First-principles data

With r²SCAN, we obtain for β-cadmium metaphosphate an electron effective mass m* of 0.54 m₀.
Calculations on LaZnFeSnO6 in Pc with r2SCAN+U yield an electron effective mass m* of 47.00 m₀.
With r²SCAN, we obtain for ZrNF (zirconium nitride fluoride) in P2_1/c (remark: without LO-TO splitting) an ω_max(Γ) of 810 1/cm.
Calculations on LaCu4Al in Cmmm with r²SCAN yield a modulus of elasticity in shear of 43.7 GPa, a Young's modulus E of 115 GPa, a Poisson's ratio ν of 0.32, a crystal density of 7.17 g/cm³, a K of 103 GPa and a universal anisotropy index A^U of 0.18.
Calculations on Ba4Zr3PbO12 in Im-3m with HSE yield a volume per atom of 15 Å3/atom.
Calculations on Fe17O18 in P-1 with r2SCAN+U, by a search for non-collinear orders yield a M_tot (noncollinear) of 0.00 μB per formula unit.
With r2SCAN+rVV10 shifted to the HSE06 gap, we obtain for C16H18N2O3S in P-1 an index of refraction at 589 nm along a principal axis tilted 11° from a of 1.59, a refractive index n at 14° from [010] (λ = 589 nm) of 1.90 and a n (λ = 589 nm, E at 21° to c) of 1.96.
With MS2, we obtain for a neutral vacancy on the oxygen sublattice (site 2 of 5) in Li2UMo2O10 in P-1 (30-atom cell, from the pure elements) (remark: doubtful: it includes the strain energy of another functional's geometry) a formation enthalpy of 4.9 eV.
Calculations on the complex formed by an aluminum-for-silicon substitution and a phosphorus-for-carbon substitution in 4H-silicon carbide with r²SCAN yield a complex binding energy (> 0 is attractive) for Al_Si (q = -1) + P_C (q = +1) → (Al_Si-P_C) (q = 0) of 0.47 eV.
With HSE06 + spin-orbit coupling, we obtain for Ba5ZrN4F2 in Amm2 an intrinsic electrical conductivity divided by the relaxation time at 900 K of 8.3e-05 ×10¹⁸ per Ω m s.
Calculations on Ba3MnRu2O9 in P-3m1 (at 300 K) with r2SCAN+U yield a κ_lat (a axis) of 4.8 W/(m·K), a phonon thermal conductivity along b of 4.8 W/(m·K) and a lattice thermal conductivity along the c axis of 4.3 W/(m·K).
Calculations on Ca2YSnO in P4/mmm with r²SCAN yield an imaginary part of the interband dielectric function at 3 eV of 12 and an imaginary part of the interband dielectric function at 5 eV of 6.5.